First-principles data

We ran HISS on a (1 0 0)-oriented FeCuCa2O3S surface (P4/nmm) (3.7 Å thick) (remark: doubtful: the run may have ended in a false, metastable or unconverged electronic or spin state) and found that its computed band gap is 0.00 eV.